DFT results

When K₃O(N₃) in Cc is calculated with r²SCAN+rVV10, the total magnetic moment per formula unit is 0.00 μB.
When C₄H₁₂N₂O₁₀P₂V₂ in P2₁/c is calculated with r²SCAN+U+rVV10, the total magnetic moment per formula unit is 0.00 μB.
We ran DFT (PBEsol) on Sc₂InN in P6₃/mmc and found that its total magnetic moment per formula unit is 0.00 μB.
When Ti₂Sb in P4/nmm is calculated with r2SCAN meta-GGA, the total magnetic moment per formula unit is 0.00 μB.
When andradite (Ca₃Fe₂Si₃O₁₂) is calculated with r²SCAN+U, the total magnetic moment per formula unit is 0.00 μB.
When FeCo₂Sn in P4/mmm is calculated with rMS-RPBEl (remark: another spin order may be lower), the total magnetic moment per formula unit is 5.64 μB.
When Pb₂ZnWO₆ in R3̄ is calculated with HSE06 hybrid DFT, the total magnetic moment per formula unit is 0.00 μB.
We ran r2SCAN meta-GGA on Ba2YbSc2S6 in C2/c and found that its total magnetic moment per formula unit is 0.00 μB.
When AgCuMnCl6 in C2/c is calculated with r²SCAN+U, the total magnetic moment per formula unit is 5.00 μB.
We ran HSE06 hybrid DFT on PbY₂Te₄ in P2/m and found that its total magnetic moment per formula unit is 0.00 μB.
When Mg₉PtAu₆ in Pm3̄m is calculated with r2SCAN meta-GGA, the total magnetic moment per formula unit is 0.00 μB.
We ran r2SCAN meta-GGA on InO(OH) in Cmc2₁ and found that its total magnetic moment per formula unit is 0.00 μB.